We ran PET-OMat-S (machine-learned potential) on chalcopyrite ZnSnP2 in I-42d (-0.8% uniaxial strain along [001]) and found that its lowest optical-branch frequency at the BZ center (negative for an imaginary mode) is 81.41 cm-1. We ran EAM (force field) on Fe₉Co₂Pd in P4/mmm, no. 123 and found that its lowest optical-branch frequency at the BZ center (negative for an imaginary mode) is 105.3 cm-1. We ran MACE-MPA-0 (machine-learned potential) on L12 Fe₃Pt (+3% (111) biaxial strain, out-of-plane dimension fixed) and found that its lowest optical-branch frequency at the BZ center (negative for an imaginary mode) is 110.8 cm-1. When Ag₂In₂SeS₃ in C2, no. 5 is calculated with HSE12, the lowest optical-branch frequency at the BZ center (negative for an imaginary mode) is 35.99 cm-1.